Computed values

Calculations on MnGe3Se4 (R3m) with r²SCAN+rVV10 yield a calculated VBM–CBM gap of 0.38 eV. Calculations on BBeNO (R3m, #160) with r2SCAN yield a density of 3.26 g cm⁻³, an energy relative to competing phases of 150 meV per atom and a cohesive energy of 6.43 eV/atom.